At the r²SCAN+rVV10 level, beta-gallium monosulfide (No. 194) (at 300 K) shows a κ-weighted median phonon group velocity for transport along the most conductive direction of 2.2 km s⁻¹ and a median lifetime of heat-carrying phonons along the direction of highest thermal conductivity of 40 ps.